| Crystal | Symmetry | Theory | Result |
|---|---|---|---|
| Ca2Pd3Bi | R-3m | DFT (r2SCAN) | DOS at EF 0.38 per eV per atom |
| Nd3Au3Sb4 | I-43d, #220 | r²SCAN+rVV10 | m*_DOS (electrons) 0.44 m_e; CB effective density of states at room temperature 7.2e+18 cm^-3; ΔE to next CB 0.00 eV; effective mass of holes 1.3 m_e; m*_DOS,h 6.7 m_e; effective density of states in the valence band at room temperature 4.4e+20 cm^-3 |